| crystal | space group | theory | result |
|---|---|---|---|
| LuNi2B2C | I4/mmm | optB88-vdW | volume of the unit cell (12 atoms) 127.1 Å³; volume per atom 10.59 Å³ |
| O5 Pb2 Ti1 Zn1 | I4mm, tetragonal | vdW-DF-cx | volume of the unit cell (18 atoms) 269.3 Å³ |
| Mg1 Pt1 Sc1 | I4mm, tetragonal | optPBE-vdW | volume of the unit cell 113.5 Å³; number of atoms in the cell 6 |
| As2 N1 Sr4 | I4/mmm, tetragonal | r2SCAN+SOC | volume of the unit cell 395.5 Å³; number of formula units Z 2 |
| Bi1 O4 Sb1 | Pnna, orthorhombic | r2SCAN+rVV10 | volume of the unit cell 319.2 Å³; number of atoms in the cell 24 |
| Ir3 Mg1 Sn6 | I4/mmm, tetragonal | DFT (r2SCAN) | volume of the unit cell 828.0 Å³; number of atoms in the cell 40; volume per atom 20.70 Å³ |
| Al1 Ga1 In2 P4 | Cm, monoclinic | PET-OMat-S (machine-learned potential) | volume of the unit cell 377.1 Å³; number of formula units Z 2 |
| Hg4 Se4 Te1 Zn1 | Imm2, orthorhombic | DFT (r2SCAN) | volume of the unit cell 587.5 Å³; number of atoms in the cell 20 |
| SiO2 | Cc | r2SCAN+rVV10 | volume of the unit cell 345.4 Å³; number of formula units Z 8 |
| Co2 Ga3 Mg2 | C2/m, monoclinic | DFT (r2SCAN) | volume of the unit cell 211.9 Å³; number of formula units Z 2 |
| Mn4 S2 Te3 Zn1 | R3m, rhombohedral | DFT (LDA) | volume of the unit cell (hexagonal axes) 704.4 Å³; number of atoms in the cell 30 |
| Hf1 K2 Pb1 Te4 | P2/m, monoclinic | SevenNet-0 (machine-learned potential) | volume of the unit cell 289.7 Å³; number of atoms in the cell 8 |
| InBSb2 | P3m1 | DFT (PBEsol) | volume of the unit cell (Z = 1) 101.2 Å³ |
| Cd3 Hg1 Mg1 Se5 | R3m, rhombohedral | DFT (PBEsol) | volume of the unit cell (hexagonal axes, 30 atoms) 836.3 Å³ |
| Cs₂AgInCl₆ double perovskite | Fm3̄m, cubic | r2SCAN+rVV10 | volume of the unit cell (40 atoms) 1132 Å³; volume per atom 28.31 Å³ |
| spinel Sn₃N₄ | - | DFT (r2SCAN) | volume of the unit cell (56 atoms) 738.1 Å³ |